DFT results

r²SCAN+D3(BJ) run on orthorhombic Ag2BiMg2Sb (Imma, orthorhombic) finished: unit cell volume = 535.2 Å³, number of formula units Z = 4
HISS run on Ni2ZnSnPb3 (Cm) finished: unit cell volume (14 atoms) = 292.8 Å³, volume per atom = 20.91 Å³
r2SCAN run on orthorhombic Ag3Cu3NiZn (Amm2, orthorhombic) finished: unit cell volume = 221.0 Å³, number of formula units Z = 2
r2SCAN run on InGa2As3 (Cm) finished: unit cell volume (Z = 2) = 294.4 Å³
r2SCAN run on tetragonal SeSiZr (P4/nmm, tetragonal) finished: unit cell volume (6 atoms) = 112.7 Å³
PBE run on hexagonal Ag3As (P6_3/mmc, hexagonal) finished: unit cell volume = 145.3 Å³, number of formula units Z = 2
PBE+D4 run on CaCuOTe (Pmmm) finished: unit cell volume = 90.05 Å³, number of atoms in the cell = 4
PBEsol run on pyrite-type MgTe2 finished: unit cell volume = 343.1 Å³, number of atoms in the cell = 12